First-principles data

[DFT (r2SCAN)] Ca4DyO(BO3)3 [Cm], T/K = 300: phonon thermal conductivity along the a axis = 1.4 W/m-K
[r²SCAN+rVV10] Sr3P2 (tristrontium diphosphide) [I-42d], T/K = 600: phonon frequency below which 50% of the heat is carried = 34 cm-1, phonon frequency below which 90% of the heat is carried = 69 cm-1